Task: estimate the PBE0 result for monticellite (CaMgSiO4) [Pnma].
Answer: calculated E_g 7.26 eV